r2SCAN gives the (0001) surface of Ba6Os2ON6 (R-3) (ending in Ba3OsN3 over O) an electron work function of 2.32 eV.
r2SCAN predicts that WV2C2Si (P63/mmc) has a DOS within ~0.4 eV of E_F of 0.713 states/eV per atom.
r2SCAN+rVV10 gives amorphous In87W13 oxide (remark: a learned potential made the glass) a mass density ρ_m of 7.02 g/cm^3.
vdW-DF-cx gives SO2Cl2 (Fdd2) (at 6 GPa) a lowest Γ-point phonon frequency excluding acoustic modes (imaginary reported as negative) of -78.12 cm-1.
HSE12s gives MgNb3Ir2NiIn2 (Amm2) an average volume per atom of 16.4 Å3/atom.
r2SCAN+rVV10 predicts that BiScBa (I4/mmm, tetragonal) has a main component V_zz of the EFG tensor at Ba of 0.18 ×10²¹ V/m², a Ba-site field-gradient asymmetry parameter of 0.00, a magnitude of the Ba quadrupole coupling constant of 1.04 MHz, a max. NQR freq. (Ba) of 0.521 MHz, a main component V_zz of the EFG tensor at Sc of 2.93 ×10²¹ V/m² and a Sc-site field-gradient asymmetry parameter of 0.69.
HSE06+SOC predicts that Al0.625Ga0.375As/In0.5Al0.5P on GaAs(001) has a calculated band gap of the first layer of 1.955 eV and a calculated band gap of the second layer of 2.199 eV.
r2SCAN with HSE06 band edges gives Ru on an InGaP2(001) substrate (remark: this method failed a lab check: a barrier's change between two contacts on one III–V crystal; this method failed a lab check: a barrier's change between two nitrides or other such compounds on Si or Ge) a Φ_Bn of 0.933 eV and a Φ_Bp of 0.800 eV.
r2SCAN predicts that ZnPtSrGe2 (I-4m2, tetragonal) has a formation energy per atom of -0.63 eV atom⁻¹.
r2SCAN gives Mo6Ta5Zr (Immm, orthorhombic) a reflectivity at 450 nm of 48 %, a reflectivity at 550 nm of 50 %, a reflectivity at 633 nm of 53 % and a reflectivity at 650 nm of 54 %.
r2SCAN gives Co2Fe9VSi4 (R-3m, rhombohedral) a formation energy per atom of -0.27 eV atom⁻¹.
r2SCAN predicts that LaSiO3F (P-62c, hexagonal) has a maximum phonon wavenumber of 1145 cm-1, an average phonon wavenumber of 409 cm-1, a Debye characteristic temperature from the first moment of the phonon spectrum of 784 K, a largest gap in the vibrational density of states (VDOS) of 170 cm-1, a phonon zero-point energy E_ZP of 76.0 meV per atom and a gravimetric heat capacity at constant volume (298 K) of 0.462 kJ/(kg K).
r2SCAN+rVV10 predicts that the (210) surface of Ba4TiP4 (P-43n) (ending in P (out of Ba5P2) over Ba, P, Ba2P (out of Ba5P), Ti, 4 Ba (out of Ba5P) and P and, on the other side, ending in BaP (out of Ba5P) over 3 Ba (out of Ba5P), BaP (out of Ba2P), BaP5, Ti, Ba5P (out of Ba5P2) and Ba2P5) has a γ_avg of 0.81 J m⁻², an occupied surface-state energy relative to the VBM of 0.45 eV, a depth of empty surface states below the conduction band minimum of 0.48 eV and an average of the principal surface stresses (mean of both faces, tension positive) of 0.4 N/m.
HSE06 gives ordered MgS0.5Te0.5 (R3m, rhombohedral) a calculated minimum direct band gap of 2.329 eV.
r2SCAN predicts that Pt3Ni (Imm2, orthorhombic) has a μ_0M_s of 0.37 T and a spin polarization at the Fermi level of -28 %.
r2SCAN+rVV10 predicts that C6H20N2O9Pt (P-1, triclinic) has a formation energy per atom of -0.65 eV atom⁻¹.
r2SCAN gives ordered LaIr2Ga1.5Al0.5 (P-4m2, tetragonal) (remark: metallic, and in good metals electrons carry most of the heat) a Pugh's ratio B/G of 3.32, a longitudinal sound velocity of 4.22 km/s, a transverse sound velocity of 1.96 km/s, a v_m of 2.20 km/s, a Debye temperature θ_D of 246 K and a minimum phonon thermal conductivity of 0.64 W/(m·K).
optB88-vdW predicts that Ag4CuIn3 (P3m1) (+1.6% biaxial strain in the (11-20) plane, other dimensions held) has a DOS within ~0.2 eV of E_F of 0.295 states/eV per atom.
r2SCAN gives HfTa4N3 (R-3m) a formation energy per atom of -1.14 eV atom⁻¹.
r2SCAN+D3(BJ)-ATM predicts that ordered Sc0.2Ga0.8N (I4/m, tetragonal) has a lowest Γ-point phonon frequency excluding acoustic modes (imaginary reported as negative) of 61.72 cm-1, a mean electronic dielectric constant ε_∞ of 7.793, a n_∞ (orientational average) of 2.792 and a birefringence n_∥ − n_⊥ relative to the optic axis of -0.004.
r2SCAN+rVV10 gives amorphous Se0.45Ge0.34As0.21 (remark: a learned potential made the glass) an isochoric specific heat capacity from harmonic phonons at 100 K of 0.221 kJ/(kg K), an isochoric specific heat capacity from harmonic phonons at 150 K of 0.268 kJ/(kg K), an isochoric specific heat capacity from harmonic phonons at 200 K of 0.291 kJ/(kg K), an isochoric specific heat capacity from harmonic phonons at 250 K of 0.303 kJ/(kg K), an isochoric specific heat capacity from harmonic phonons at room temperature of 0.310 kJ/(kg K) and an isochoric specific heat capacity from harmonic phonons at 400 K of 0.318 kJ/(kg K).
r2SCAN+rVV10 predicts that a cubic AlAs(110)/SiO2(100) (P41212) stack has a minimum atom–atom distance between film and substrate of 1.73 Å.
HSE06 predicts that Li2CeNiO4 (I-4m2) has a largest sphere-integrated Ni moment magnitude of 1.67 μB.
r2SCAN gives Zn2Y (Imma, orthorhombic) an Y 4d PDOS at E_F (states/eV/Y atom) of 1.04 and a Zn 3d PDOS at E_F (states/eV/Zn atom) of 0.011.